DFT results

GaInNb₄B₂ [P6̄m2, hexagonal] by r2SCAN meta-GGA -> volume of the unit cell 126.6 Å³, number of formula units Z 1
TaSi [Pnma] by r2SCAN meta-GGA -> volume of the unit cell (Z = 4) 128.6 Å³
V₂SiGe [Pmmm, orthorhombic] by rev-vdW-DF2 -> volume of the unit cell 55.19 Å³, number of atoms in the cell 4, volume per atom 13.80 Å³
Bi₂AgLa [P4/nmm, tetragonal] by r2SCAN+rVV10 -> volume of the unit cell (Z = 2) 224.6 Å³, volume per atom 28.07 Å³